First-principles data

Co8H in R-3m / r2SCAN meta-GGA / mass density 8.79 g/cm3 / crystal binding energy relative to isolated atoms 4.43 eV per atom / D(EF) 0.56 per eV per atom
TiW5 in Cmmm, (151) surface / r2SCAN meta-GGA / workfunction 4.44 eV
Ba2TiTaO6 in Fm-3m, Mo at the Ta position (Mo_Ta), 1 in 4 / DFT-LDA (remark: doubtful) / spin polarization around the Fermi energy 0.91 % / total spin moment ms of the cell 1.083 Bohr magnetons
KZnScF6 in Imma / r2SCAN meta-GGA / distance to the convex hull 59 meV per atom / crystal binding energy relative to isolated atoms 4.71 eV per atom / mass density 2.93 g/cm3
Y2Pd6P3 in P-62m / r2SCAN meta-GGA / ρλ product along the least favorable axis 24.3 ×10⁻¹⁶ Ω m²
Y8C3Se4S in R-3m / r2SCAN meta-GGA / Re(ε) at 633 nm 8.2 / imaginary part of the dielectric function at 633 nm 6.0
NbSi4C5 in R3m / MACE-MPA-0 (machine-learned potential) / lowest zone-centre optic mode frequency (negative when imaginary) 87.88 cm⁻¹
TaMoCo5Ru in P4/mmm / DFT-LDA / density of states N(E) averaged over approximately EF ± 0.2 eV 0.983 states/eV per atom
SrGdAgS3 in C2/m / r²SCAN shifted to the HSE06 gap / calculated absorption edge offset above Eg 0.68 eV / threshold energy for direct absorption of 10 per micrometer 3.16 eV / absorption coefficient at 589 nm from direct transitions 0.11 per μm / ideal PCE at 0.5 μm absorber thickness (direct transitions only) 10.5 %
TiTa2Mo in P4/mmm / DFT (PBEsol) / volume 16.7 Å^3/atom
TaZr2S2Se4 in P3m1, on the lattice of TaMo2S2Se4 / DFT-LDA / density of states N(E) averaged over approximately EF ± 0.2 eV 0.596 states/eV per atom
Gd2Zn6Ge3 in P-62m / r2SCAN meta-GGA / unscreened plasma energy of the conduction electrons 1.90 eV / smallest principal value of unscreened ħω_p 1.76 eV / lowest volume plasmon energy Ep 14.33 eV / solar absorptance of an opaque sample 43 % / visible light transmittance of a 10 nm film 11 % / width of the hyperbolic region 0.00 eV